Computed values

## orthorhombic InGaPSb in Pmm2, No. 25
DFT (LDA) results
cell volume V (4 atoms): 104.9 Å³